Calculated properties

antifluorite sodium telluride; r2SCAN+rVV10; binding energy of the lowest exciton with the ions' screening 0.0983 eV; radius of the lowest exciton with the ions' screening 12.5 Å; phonon energy under which nine tenths of the ions' screening lies 24 meV; share by which the ions weaken the lowest exciton's binding 38 %; ratio of the direct exciton's binding energy to the energy of the highest polar phonons 4.17
NaCsTe (Pnma, no. 62); r2SCAN+rVV10; binding energy of the lowest exciton with the ions' screening 0.0830 eV; radius of the lowest exciton with the ions' screening 13.0 Å; phonon energy under which nine tenths of the ions' screening lies 21 meV; share by which the ions weaken the lowest exciton's binding 41 %; ratio of the direct exciton's binding energy to the energy of the highest polar phonons 3.96